DFT results

PBE0 run on monoclinic Ca3AlGa2Si2TaO14 [C2, no. 5] finished: cell volume V = 562.8 Å³, number of atoms in the cell = 46, volume per atom = 12.24 Å³
r2SCAN+rVV10 run on orthorhombic Cs2Pt3S4 [Fmmm, no. 69] finished: cell volume (Z = 4) = 943.2 Å³, volume per atom = 26.20 Å³
PET-OMAD-S (machine-learned potential) run on rhombohedral Ba8Ir4Al3Ga [R3m, no. 160] finished: unit cell volume (hexagonal axes) = 1768 Å³, number of atoms in the cell = 48
DFT-LDA run on FePS [P21/c] finished: conventional cell volume = 149.7 Å³, number of atoms in the cell = 12
PET-OMat-S (machine-learned potential) run on tetragonal MgLaPtGe2 [I-4m2, no. 119] finished: cell volume V = 203.9 Å³, number of formula units Z = 2
PET-MAD-S 1.6 (machine-learned potential) run on trigonal AlGaAs2 [P3m1, no. 156] finished: unit-cell volume = 91.57 Å³, number of formula units Z = 1
PBEsol+D3 run on rhombohedral KClF2 [R-3m, no. 166] finished: unit cell volume (hexagonal axes, 12 atoms) = 205.9 Å³
r2SCAN+rVV10 run on Rb3Zr2Cl9 [R-3c] finished: cell volume (hexagonal axes) = 2321 Å³, number of atoms in the cell = 84
MACE-MPA-0 (machine-learned potential) run on monoclinic Cs2Tl3Cl5 [C2/m, no. 12] finished: conventional cell volume = 784.8 Å³, number of formula units Z = 2, volume per atom = 39.24 Å³
DFT-LDA run on tetragonal AgGaS2 finished: volume of the unit cell (16 atoms) = 330.3 Å³
r²SCAN run on tetragonal Tl4TiO4 [I-4, no. 82] finished: unit cell volume = 386.3 Å³, number of atoms in the cell = 18
bond-order (force field) run on orthorhombic ZnCdTe2 [Pmn21, no. 31] (remark: doubtful: it relaxed to a cell whose proportions differ from the given one's by over 8%) finished: unit-cell volume (8 atoms) = 261.0 Å³, volume per atom = 32.63 Å³
Stillinger-Weber (force field) run on monoclinic Cd3Zn2Se3Te2 [Cm, no. 8] finished: cell volume V = 558.2 Å³, number of formula units Z = 2
EAM (force field) run on trigonal TiAl [P-3m1, no. 164] (remark: doubtful: it relaxed to a cell whose proportions differ from the given one's by over 8%) finished: cell volume (Z = 2) = 70.65 Å³
r²SCAN run on trigonal Ti4CrMn6Fe [P-3m1, no. 164] finished: volume of the unit cell = 168.7 Å³, number of formula units Z = 1, volume per atom = 14.06 Å³
GGA-PBEsol run on cubic Zn4TeSe3 [P-43m, no. 215] finished: unit-cell volume = 190.1 Å³, number of formula units Z = 1
GGA-PBEsol run on tetragonal Cd2HgSe3 [I4/mmm, no. 139] finished: conventional cell volume (Z = 2) = 271.2 Å³, volume per atom = 22.60 Å³
MACE-MPA-0 (machine-learned potential) run on monoclinic In3GaScAlN6 [Cm, no. 8] finished: unit cell volume (24 atoms) = 337.8 Å³, volume per atom = 14.07 Å³
GGA-PBEsol run on orthorhombic UVC2 [Pnma, no. 62] finished: volume of the conventional unit cell = 185.1 Å³, number of formula units Z = 4, volume per atom = 11.57 Å³
HSEsol run on TiVIr6 [P-6m2] finished: cell volume V (Z = 1) = 108.6 Å³
r²SCAN run on orthorhombic Sc5WRu6 [Cmmm, no. 65] finished: volume of the conventional unit cell (Z = 2) = 383.5 Å³
GGA-PBE run on K4GeCS6 [P-62m] finished: unit cell volume (12 atoms) = 352.0 Å³
CHGNet 0.3.0 (machine-learned potential) run on tetragonal La2IrIn8 [P4/mmm, no. 123] finished: volume of the conventional unit cell (Z = 1) = 284.2 Å³, volume per atom = 25.84 Å³
r²SCAN run on CaAl [Pbcm] finished: cell volume V (Z = 8) = 414.7 Å³